crystal & symmetry & functional & volume of the unit cell (12 atoms) [Å³] & volume per atom [Å³] \\
\hline
TaSnPt2Se8 & Pm & optPBE-vdW & 298.3 & 24.86 \\